DFT results

We ran r²SCAN on Cr3 Pb1 (Pm-3n, #223) (remark: doubtful) and found that its volume of the conventional unit cell (8 atoms) is 112.6 Å³.